Calculated properties

Compound & Space group & System & Functional & Theoretical bandgap [eV] \\
\hline
Ba$_{2}$ZrPbO$_{6}$ & I4/m & - & DD-PBE0 & 4.1 \\
TiLi$_{6}$I$_{8}$ & R$\bar{3}$m, no. 166 & - & HSE06 & 2.8 \\
ZrTe$_{2}$ & P6$_{3}$mc & 2D sheet, layer count 3 & HSE12s & 0.0 \\
Zn$_{2}$GaVN$_{4}$ & Pbca & - & HSE06 & 3.0 \\